Simulation summary

Calculations on Al2Ti2O7 [C2/c] (+0.75% uniaxial strain along [001]) with DFT-r2SCAN yield an average volume per atom of 11.9 Å^3/atom. With DFT-r2SCAN, we obtain for Sr2CaInO [P4/mmm] an average volume per atom of 26.5 Å^3/atom. With r2SCAN+rVV10, we obtain for Ca6P3N [R-3] an average volume per atom of 25.8 Å^3/atom. With DFT-PBEsol, we obtain for Hf2O [Pnnm] an average volume per atom of 14.9 Å^3/atom.